{"formula": "allochalcoselite (PbCu6O2(SeO3)2Cl5)", "xc": "r2SCAN+U+rVV10", "field gradient Vzz (Pb) [×10²¹ V/m²]": -25.2, "field gradient's asymmetry (Pb)": 0.23}
{"formula": "SrBi15Ti12O48", "sg": "P1", "xc": "DFT (r2SCAN)", "field gradient Vzz (Sr) [×10²¹ V/m²]": 3.37, "field gradient's asymmetry (Sr)": 0.35, "quadrupole coupling size (Sr) [MHz]": 24.8, "highest NQR line (Sr) [MHz]": 4.10}
{"formula": "CaAgAsO4", "sg": "No. 63", "xc": "DFT (r2SCAN)", "field gradient Vzz (Ag) [×10²¹ V/m²]": -10.5, "field gradient's asymmetry (Ag)": 0.65, "field gradient Vzz (Ca) [×10²¹ V/m²]": -1.82, "field gradient's asymmetry (Ca)": 0.43, "quadrupole coupling size (Ca) [MHz]": 1.80, "highest NQR line (Ca) [MHz]": 0.378}
{"formula": "Ba2YBi2 intermetallic", "sg": "No. 72", "xc": "r2SCAN+rVV10", "field gradient Vzz (Ba) [×10²¹ V/m²]": -4.76, "field gradient's asymmetry (Ba)": 0.92, "quadrupole coupling size (Ba) [MHz]": 27.1, "highest NQR line (Ba) [MHz]": 15.4, "field gradient Vzz (Y) [×10²¹ V/m²]": -7.28, "field gradient's asymmetry (Y)": 0.79}
{"formula": "calcium iridium germanide (CaIr4Ge2)", "sg": "No. 136", "xc": "DFT (r2SCAN)", "field gradient Vzz (Ca) [×10²¹ V/m²]": -1.48, "field gradient's asymmetry (Ca)": 0.81, "quadrupole coupling size (Ca) [MHz]": 1.46, "highest NQR line (Ca) [MHz]": 0.292, "field gradient Vzz (Ge) [×10²¹ V/m²]": 6.98, "field gradient's asymmetry (Ge)": 0.15}
{"formula": "Nd3CuGeSe7", "sg": "No. 173", "xc": "r2SCAN+rVV10", "field gradient Vzz (Cu) [×10²¹ V/m²]": 7.29, "field gradient's asymmetry (Cu)": 0.00, "quadrupole coupling size (Cu) [MHz]": 38.8, "highest NQR line (Cu) [MHz]": 19.4, "field gradient Vzz (Ge) [×10²¹ V/m²]": -1.89, "field gradient's asymmetry (Ge)": 0.00}
{"formula": "rubidium lithium thallium selenide (RbLiTl2Se2)", "sg": "No. 26", "xc": "r2SCAN+rVV10", "field gradient Vzz (Rb) [×10²¹ V/m²]": -3.66, "field gradient's asymmetry (Rb)": 0.34, "quadrupole coupling size (Rb) [MHz]": 11.8, "highest NQR line (Rb) [MHz]": 6.01, "field gradient Vzz (Li) [×10²¹ V/m²]": 0.26, "field gradient's asymmetry (Li)": 0.04}
{"formula": "Ti4Nb3Pd", "sg": "Pmmm", "xc": "DFT (r2SCAN)", "field gradient Vzz (Pd) [×10²¹ V/m²]": 9.26, "field gradient's asymmetry (Pd)": 0.33, "quadrupole coupling size (Pd) [MHz]": 148, "highest NQR line (Pd) [MHz]": 43.4}
{"formula": "cesium strontium indium antimonide (Cs2SrInSb2)", "sg": "No. 72", "xc": "r2SCAN+rVV10", "field gradient Vzz (Sb) [×10²¹ V/m²]": -22.4, "field gradient's asymmetry (Sb)": 0.89, "quadrupole coupling size (Sb) [MHz]": 294, "highest NQR line (Sb) [MHz]": 79.3}
{"formula": "barium rhodium iridium silicide (BaRhIrSi2)", "sg": "No. 119", "xc": "DFT (r2SCAN)", "field gradient Vzz (Ba) [×10²¹ V/m²]": -12.4, "field gradient's asymmetry (Ba)": 0.00, "quadrupole coupling size (Ba) [MHz]": 70.5, "highest NQR line (Ba) [MHz]": 35.3, "field gradient's asymmetry (Rh)": 0.00}
{"formula": "C13H14Cl2N2Pb", "sg": "No. 11", "xc": "r2SCAN+rVV10", "field gradient Vzz (N) [×10²¹ V/m²]": -7.69, "field gradient's asymmetry (N)": 0.19, "quadrupole coupling size (N) [MHz]": 3.80, "highest NQR line (N) [MHz]": 3.03, "field gradient Vzz (Pb) [×10²¹ V/m²]": 4.33, "field gradient's asymmetry (Pb)": 0.11}
{"formula": "copper hydrogen phosphate", "sg": "No. 148", "xc": "r2SCAN+U", "field gradient Vzz (Cu) [×10²¹ V/m²]": -17.1, "field gradient's asymmetry (Cu)": 0.05, "quadrupole coupling size (Cu) [MHz]": 91.0, "highest NQR line (Cu) [MHz]": 45.5, "field gradient Vzz (H) [×10²¹ V/m²]": 3.25, "field gradient's asymmetry (H)": 0.12}